Computed values

Compound; Symmetry; Functional; Result
TaS3 (tantalum trisulphide); C2/m, monoclinic; r²SCAN+rVV10; "unit-cell volume 611.2 Å³; number of formula units Z 8; volume per atom 19.10 Å³"
Sr2GaAsO6; R-3, rhombohedral; r2SCAN; "unit-cell volume (hexagonal axes, 30 atoms) 334.8 Å³; volume per atom 11.16 Å³"
Fe3B; P6322; r2SCAN; "unit-cell volume 86.96 Å³; number of atoms in the cell 8"
TiTaOs2; Fm-3m, cubic; r2SCAN; "unit-cell volume 244.6 Å³; number of formula units Z 4"
HoFe2Sn2; I4/mmm, tetragonal; PBEsol; unit-cell volume (10 atoms) 196.7 Å³
CdSbS2Br; C2/m, monoclinic; r2SCAN; "unit-cell volume 505.5 Å³; number of atoms in the cell 20; volume per atom 25.28 Å³"
VW4GeSi9; I4mm, tetragonal; MACE-MPA-0 (machine-learned potential); "unit-cell volume 407.6 Å³; number of formula units Z 2"
L12 Ni3Pd; -; EAM (force field); "unit-cell volume 48.08 Å³; number of formula units Z 1; volume per atom 12.02 Å³"
GaNbF6; Fm-3m, cubic; r2SCAN; "unit-cell volume (32 atoms) 729.2 Å³; volume per atom 22.79 Å³"
In2SbTe; R3m, rhombohedral; r²SCAN+rVV10; "unit-cell volume (hexagonal axes) 834.5 Å³; number of atoms in the cell 24; volume per atom 34.77 Å³"
half-Heusler LiCdAs; F-43m, cubic; r²SCAN+rVV10; "unit-cell volume 245.5 Å³; number of atoms in the cell 12"
VWO4; P2/c, monoclinic; r²SCANh; "unit-cell volume (Z = 2) 132.5 Å³; volume per atom 11.04 Å³"
FeRu3Al12; Amm2, orthorhombic; SevenNet-0 (machine-learned potential); "unit-cell volume 530.0 Å³; number of atoms in the cell 32"
GaP (gallium(III) phosphide); R-3m, rhombohedral; SevenNet-0 (machine-learned potential); unit-cell volume (hexagonal axes, Z = 6) 252.9 Å³
K5Tl3O; Immm, orthorhombic; r²SCAN+rVV10; unit-cell volume (Z = 4) 1182 Å³
Ga4NPAs2; C2, monoclinic; SOGGA11; "unit-cell volume 602.8 Å³; number of formula units Z 4"